DFT results

r2SCAN, at 300 K with vibrations predicts that Sc2ZrTe4 (space group C2/m) has a r2SCAN volume at room temperature including vibrational effects of 29.02 A^3/atom.

r2SCAN, at 300 K with vibrations gives yttrium aluminum nitride (Y3AlN) (space group Pm-3m) a r2SCAN volume at room temperature including vibrational effects of 21.90 A^3/atom.